Computed values

r2SCAN+rVV10 predicts that orthorhombic BaCaCuTe3 (Cmcm) has a real part ε1 of the complex permittivity for 633 nm light of 4.0 and an imaginary part of the dielectric function at 633 nm of 0.55.
optB86b-vdW predicts that rhombohedral Hf2Mn3Fe (R-3m) (ε = +2% along [0001], all other strain components zero) has a magnetization M of 0.5 μB/atom.
MACE-MPA-0 (machine-learned potential) predicts that cubic NdIr2 (Fd-3m) has a lowest zone-centre optic mode frequency (negative when imaginary) of 75.07 cm-1.
r2SCAN+rVV10 gives trigonal Cd5Se4S (P3m1) a shear modulus of elasticity of 14 GPa and a Young's modulus of 39 GPa.